Simulation summary

- ordered Ba0.5Ca0.5Tl3 (P4/mmm, no. 123), (100)-oriented surface: r²SCAN vacuum work function 3.41 eV
- Cu2MgSiSe3S (Cm, no. 8): r²SCAN computed direct gap E_g^dir 1.46 eV
- MgWPt6 (P4/mmm): r²SCAN bulk modulus K 241 GPa
- C14H18F6N2O2 (P-1, no. 2): r2SCAN+rVV10 nitrogen 2p occupation number per atom 3.3, occupied N 2p band center relative to the valence band maximum -4.71 eV, fluorine 2p occupation number per atom 5.1, occupied F 2p band center relative to the valence band maximum -6.02 eV
- BaSrPdF6 (Aea2): r²SCAN elastic tensor component C44 20.7 GPa, elastic tensor component C55 20.1 GPa, elastic tensor component C66 27.4 GPa
- ordered Ba0.8Sr0.2SnO3 (R-3m, no. 166): r²SCAN VB1–VB2 splitting 0.00 eV
- TbBS3 (Pna2_1, no. 33), temperature: 300 K: r²SCAN κ_lat 2.0 W m⁻¹ K⁻¹, lattice thermal conductivity κ_pure of isotopically pure material 2.0 W m⁻¹ K⁻¹, polycrystalline lattice thermal conductivity (100 nm grain size) 1.4 W m⁻¹ K⁻¹, phonon thermal diffusivity D_ph 1.2 mm²/s, isochoric heat capacity per unit volume 1.76 MJ/(m³ K), C_v-weighted anharmonic phonon linewidth as % of frequency 2.2
- BeGeSb2 (I-42d, no. 122): HSE06 computed energy band gap 0.52 eV
- Ta(110)/cubic ZnS(110) junction: r2SCAN+rVV10 (remark: this method failed a lab check: work of separation) work of separation W_sep 2.58 J/m²
- barium metasilicate (BaSiO3) (P2_12_12_1, no. 19), at p = 1.5 GPa: DD-r2SCANH computed energy band gap 8.25 eV
- Ag2CuSbSe4 (I-42m, no. 121): Boltzmann equation in r2SCAN+rVV10 r2SCAN BTE mode-averaged phonon linewidth normalized by frequency at room temperature 9.20 %
- CaLaMnMoO6 (Pc): HSE06 computed energy band gap 1.89 eV
- K6Ge2O7 (P21/c): r²SCAN EFG V_zz (Ge) 11.4 ×10²¹ V/m², η of the EFG at Ge 0.01, magnitude of e²qQ/h at the Ge site 54.0 MHz, highest nuclear quadrupole resonance frequency of germanium 9.00 MHz
- Ba4SbP (P4/mmm): r2SCAN+rVV10 Im ε_inter at ħω = 3 eV 9.1, Im ε_inter at ħω = 5 eV 6.8
- Hf6Zn7 (R-3m): r²SCAN formation energy -0.26 eV atom⁻¹
- Sn5Te7 (P-3m1, no. 164): r2SCAN+rVV10 450 nm reflectance 54 %, 550 nm reflectance 50 %, 633 nm reflectance 44 %, 650 nm reflectance 45 %
- CdGeAsP (Cc, no. 9), In_Cd: HSE06 (remark: further charges may be stable) charge-state transition level (0/+1) referenced to the VBM 1.03 eV, charge-state transition level (0/+1) under the CBM 0.00 eV
- NbCo4Ge3 (I4/mmm, no. 139): PBEsol+DMFT largest long-lived d-shell local moment in the paramagnetic state 0.315 μB, maximum short-time (τ = 0) d-shell moment 1.699 μB, quasiparticle mass enhancement 1.523
- Ba3Pt8Au (R3m, no. 160): r²SCAN V/N 20.2 Å3/atom
- Zr4Fe4Si7 (I4/mmm, no. 139): r²SCAN percentage lattice strain Δa/a at 1% volume dilatation 0.32, percentage lattice strain Δc/c at 1% volume dilatation 0.37
- Zr3N (P6_322, no. 182), (30-31)-oriented surface: r²SCAN surface energy γ 2.08 J/m²
- a-Al2O3 covered by crystalline Mo3TiN4, with 4.5 interfacial O atoms per nm²: r²SCAN (remark: a learned potential made the glass; this method failed its lab check) WF_eff 5.135 eV
- TiCu4ZnIn2 (P4/mmm, no. 123): r²SCAN distance between the nearest copper and indium atoms 2.66 Å, distance between the nearest copper and zinc atoms 2.66 Å, distance between the nearest titanium and copper atoms 2.72 Å
- barium tellurite (BaTeO3) (R3c, no. 161): r²SCAN magnetization M 0.00 Bohr magnetons per atom